* NaCa2V3O10 (P4/mmm): r2SCAN conventional cell volume (Z = 1) 190.5 Å³
* Pb2HfTiO6 (I4mm): PBEsol conventional cell volume (20 atoms) 262.6 Å³
* MgZn4SeS2Te2 (Cm): SevenNet-0 (machine-learned potential) conventional cell volume 500.6 Å³, number of formula units Z 2
* monoclinic Au₃CuSn₄ (P2/m, no. 10): PBE conventional cell volume (8 atoms) 181.9 Å³